Simulation summary

At the DFT (r2SCAN) level, Ba3(AsO4)2 [R-3m] shows a static dielectric constant of 18.5.

According to DFT-PBEsol, Cu4Au3Si [P4/mmm, #123] (at 9 GPa) has a volume per atom of 13.1 Å³ per atom.

At the r²SCAN with HSE06 band edges level, a F substitutional on O in MgSiO3 (magnesium metasilicate) [Pbca, #61] (site 8c at 0.19 0.57 0.98) shows a zero-phonon transition energy for hole capture by the q = -1 defect of 5.47 eV, a relaxation energy E_rel (hole capture, initial charge -1) of 1.96 eV, a mean energy of the phonons coupled to hole capture by a centre of charge -1 of 77 meV, a lower bound on the electron–phonon coupling strength (Huang–Rhys S) for hole capture at defect charge -1 of 25.5, a classical hole capture barrier from the configuration coordinate diagram (initial charge -1) of 1.57 eV and a free-to-bound emission peak (radiative hole capture, initial q = -1) of 3.51 eV.

According to r²SCAN+D3(BJ), Zr2VS4Se2 [P3m1] has a net spin moment of 0.11 μB per atom.

According to r²SCAN with HSE06 band edges, Ti on Si's site in HfSiO4 [I41/amd] (remark: further charges may be stable) has an acceptor ionization energy (0/−1) of 5.71 eV, a transition level ε(0/−1) measured down from the CBM of 1.53 eV, a transition level ε(−1/−2) measured from the VBM of 6.82 eV and a transition level ε(−1/−2) measured down from the CBM of 0.42 eV.

According to DFT (r2SCAN), CuTa2O6 (copper(II) tantalate) [P-1, #2] has a stiffness coefficient c11 of 269 GPa, a stiffness coefficient c12 of 91.4 GPa, a stiffness coefficient c13 of 68.6 GPa, a stiffness coefficient c22 of 225 GPa, a stiffness coefficient c23 of 90.8 GPa and a stiffness coefficient c33 of 182 GPa.

At the DFT-PBEsol level, cubic ReO3 [Pm-3m] shows a lowest zone-centre optic mode frequency (negative when imaginary) of 369.4 1/cm, a total EPC strength λ of 0.200 and an electron mean free path at 300 K of 26.54 nm.

According to DFT (r2SCAN), a (001)-oriented surface of TcWTi [Cmcm, #63] has an E_surf of 3.08 J m-2.